Computed values

crystal, symmetry, functional, remark, maximum site-projected spin moment [Bohr magnetons]
VO2 (vanadium dioxide), C2/m, HSE06, -, 0.909
MoYO3, Pnma, HSE06, not the ground state, 1.926